crystal; space group; system; theory; remark; result
CaPdGa2Sn; I4mm; -; r2SCAN meta-GGA; -; lowest optical phonon at the zone centre (negative if imaginary) 72.38 cm⁻¹
Co3O4 (100) [Fd-3m] with a ZrAl3 (001) [I4/mmm] overlayer; -; -; r²SCAN+rVV10; -; "shortest distance across 1.85 Å; interface dipole -1.21 eV"
VOsPt2; P4/mmm; -; r2SCAN meta-GGA; -; lowest optical phonon at the zone centre (negative if imaginary) 105.0 cm⁻¹
La2MgNbO6; R-3; -; HSE06 hybrid DFT; -; calculated band gap 1.9 eV
ZrMoGa3; Pmma; -; r2SCAN meta-GGA; -; volume 17 Å³/atom
KSb; P21/c; -; r²SCAN+rVV10; -; "elastic constant (C11) 28.9 GPa; elastic constant (C12) 10.8 GPa; elastic constant (C13) 10.3 GPa; elastic constant (C22) 36.0 GPa; elastic constant (C23) 10.9 GPa; elastic constant (C33) 32.9 GPa"
HgTeSe2; C2/m; -; r²SCAN+rVV10; -; bulk modulus 34 GPa
SrAg2Zn4; I4/mmm; -; r2SCAN meta-GGA; -; "permittivity at 633 nm (ε1) -5.1; permittivity at 633 nm (ε2) 14"
AgZn2InTe4; I-42m; temperature: 300; DFT (PBEsol); -; "lattice thermal conductivity in its best direction at 300 K by the Boltzmann equation in PBEsol 4.41 W/(m K); mean lattice thermal conductivity with one isotope of each element at 300 K by the Boltzmann equation in PBEsol 4.37 W/(m K); share of the heat-carrying phonons' scattering that is by four-phonon collisions at 300 K by the Boltzmann equation in PBEsol 23.0 %; free path beyond which half of the heat is carried at 300 K by the Boltzmann equation in PBEsol 129.6 nm; lattice thermal conductivity along a at 300 K by the Boltzmann equation in PBEsol 4.41 W/(m K); lattice thermal conductivity along b at 300 K by the Boltzmann equation in PBEsol 4.41 W/(m K)"
copper selenophosphate (Cu3PSe4); P-43m; -; r2SCAN meta-GGA; -; "colour CIELAB (L*) 66; colour CIELAB (a*) 0.00; colour CIELAB (b*) 2; colour CIELAB (C*) 2"
SrPb5Te6; C2/m; +1.5% (010) biaxial strain; DFT (PBEsol); -; lowest optical phonon at the zone centre (negative if imaginary) 27.09 cm⁻¹
Ag2Au4Sn; Cmmm; -; r2SCAN meta-GGA; -; "electrons per atom (filled shells, Sn 5p) 2.8; band centre from the Fermi level (filled shells, Sn 5p) -3.91 eV"
PdPtNi6; P-6m2; ferromagnetic (0001) sheets with alternating magnetization; PBEsol+SOC; -; magnetic moment 0.0 μB/atom
ReNb2WSe8; P-6m2; -; GFN1-xTB (tight binding); -; density of states within about 0.4 eV of the Fermi level 0.722 states/eV per atom
Zn3CdSi4As6Sb2; P1; -; DFT (PBEsol); -; formation energy -0.1 eV/atom
MgO (100) [Fm-3m] with a ZnS (110) [F-43m] overlayer; -; -; r²SCAN+rVV10; -; "work of separation 0.312 J/m²; shortest distance across 2.88 Å; interface dipole 0.228 eV"
Sc3PdAl3Si2; P-62m; -; MACE-MPA-0 (machine-learned potential); without LO-TO splitting; highest zone-center phonon 320 cm-1
RbLi2YBr6; R3; -; HSE06 hybrid DFT; -; "calculated least direct gap 5.55 eV; calculated band gap with spin-orbit coupling 5.38 eV; calculated least direct gap with spin-orbit coupling 5.42 eV"
MgAuO2; Cmmm; positive charge carriers (holes); r²SCAN + SOC; The undoped crystal's own electrons and holes change the coefficient by 10 μV/K or more up to 10²⁰ per cm³ at 300 K, up to 10²⁰ at 600 K and up to 10²¹ at 900 K, and the second set's often at heavier doping and lower temperature too. Those values, of which some even have their sign reversed, hang on the overlap, and on giving electrons and holes the same relaxation time. r2SCAN can close a real gap. HSE06 gives these bands a gap of 0.37 eV; "highest power factor over relaxation time (300 K) 2.2 ×10¹⁰ W/(m K² s); highest power factor over relaxation time (600 K) 9.4 ×10¹⁰ W/(m K² s); highest power factor over relaxation time (900 K) 19 ×10¹⁰ W/(m K² s)"
VTe4; P4/mcc; -; r²SCAN+rVV10; -; "mean Bader charge (V) 1.17 e; mean Bader charge (Te) -0.29 e"
molybdenum(III) oxide (Mo2O3); R-3c; -; r²SCAN+U; -; formation energy -1.9 eV/atom
Rb2CeAcTe4; P2/m; -; r²SCAN+rVV10; -; "electrons per atom (filled shells, Ac 5f) 0.4; band centre from the valence band top (filled shells, Ac 5f) -2.64 eV; electrons per atom (filled shells, Te 5s) 1.7; band centre from the valence band top (filled shells, Te 5s) -10.21 eV; electrons per atom (filled shells, Te 5p) 4.8; band centre from the valence band top (filled shells, Te 5p) -1.86 eV"
BaSnN2; I-42d; -; r2SCAN meta-GGA; -; "electron Frohlich coupling 1.05; electron polaron binding 50 meV; electron polaron mass 0.39 m_e; hole Frohlich coupling 2.33; hole polaron binding 113 meV; hole polaron mass 2.5 m_e"
amorphous InGaZnO4; -; Au on In's site, mean over sites; HSE06 hybrid DFT; "this method failed its lab check; a learned potential made the glass"; "effective correlation energy U (charge 0) 1.76 eV; effective correlation energy U (charge -1) -0.35 eV"
LiScHfO4; Imma; -; r2SCAN meta-GGA; -; "nearest neighbours (Hf–O) 2.07 Å; nearest neighbours (Sc–O) 2.11 Å; nearest neighbours (Li–O) 2.12 Å"
Ca2HfO4; Pbam; hydrogen interstitial (H_i), under the most favorable growth conditions for the defect; r²SCAN with HSE06 band edges; -; formation energy with Fermi level in mid gap 1.08 eV
CsRbNpS3; C2/c; -; r²SCAN+rVV10; -; "effective density of valence states at 300 K 3.1e+20 per cm³; distance to the next valence band of its spin 0.00 eV; distance to the valence top of the other spin 0.72 eV"
ordered Sn0.25Si0.75; Cm; +3% (001) biaxial strain, out-of-plane dimension fixed; GFN1-xTB (tight binding); -; lowest optical phonon at the zone centre (negative if imaginary) 50.31 cm⁻¹
amorphous Al0.9Y0.1O0.91N0.39/GaN insulator-semiconductor interface; -; -; r²SCAN with hybrid band edges; a learned potential made the glass; hole barrier 0.288 eV
spinel magnesium scandium sulfide; -; sulfur self-interstitial (S_i), under the most favorable growth conditions for the defect; r²SCAN with HSE06 band edges; -; "formation energy with Fermi level at valence band top (charge +2) 0.47 eV; formation energy with Fermi level at valence band top (charge +1) 0.84 eV; formation energy with Fermi level at valence band top (charge 0) 1.34 eV; formation energy with Fermi level at valence band top (charge -1) 4.40 eV; formation energy with Fermi level at valence band top (charge -2) 6.56 eV"
C9H13Cl2N3O; P-1; -; r²SCAN+rVV10 shifted to the HSE06 gap; -; "refractive index at long wavelengths 1.84; electronic permittivity 3.38; refractive index at 589 nm 1.92; birefringence at long wavelengths 0.406; birefringence at 589 nm 0.479; Abbe number 12"
Hg4Zn2S3Te3; P3m1; -; Stillinger-Weber (force field); -; "elastic constant C44 19.44 GPa; Poisson's ratio (Hill average) 0.345; longitudinal speed of sound in a polycrystal 3.448 km/s; transverse speed of sound in a polycrystal 1.676 km/s; elastic Debye temperature 186.0 K"